First-principles data

amorphous Si85H8C7 (2.114 g/cm3); r2SCAN+rVV10 (remark: a learned potential made the glass); vibrational entropy S_vib at room temperature 2.29 k_B per atom; E_ZPE 75.7 meV/atom
a-Si0.61La0.39Ox; r2SCAN+rVV10 (remark: a learned potential made the glass); vibrational entropy S_vib at room temperature 2.21 k_B per atom; E_ZPE 85.2 meV/atom
amorphous Sn65Si25In10 oxide; r2SCAN+rVV10 (remark: a learned potential made the glass); vibrational entropy S_vib at room temperature 2.23 k_B per atom; E_ZPE 77.0 meV/atom
Co–Fe–B metallic glass (64 at.% Co, 26 at.% Fe and 10 at.% B); r²SCAN (remark: a learned potential made the glass; some cells are partly ordered); vibrational entropy S_vib at room temperature 3.34 k_B per atom; E_ZPE 42.1 meV/atom
a-Fe–B–P (56 at.% Fe, 22 at.% B and 22 at.% P); r²SCAN (remark: a learned potential made the glass); vibrational entropy S_vib at room temperature 2.78 k_B per atom; E_ZPE 54.2 meV/atom
a-Ti0.61Al0.39Ox; r2SCAN+rVV10 (remark: a learned potential made the glass); vibrational entropy S_vib at room temperature 1.84 k_B per atom; E_ZPE 80.8 meV/atom
amorphous Sn15Te78Se7; r2SCAN+rVV10 (remark: a learned potential made the glass); vibrational entropy S_vib at room temperature 6.17 k_B per atom; E_ZPE 16.4 meV/atom
a-SiNH (atomic ratio Si:N:H = 64:9:27, mass density 2.093 g cm⁻³); r2SCAN+rVV10 (remark: a learned potential made the glass); vibrational entropy S_vib at room temperature 1.86 k_B per atom; E_ZPE 109 meV/atom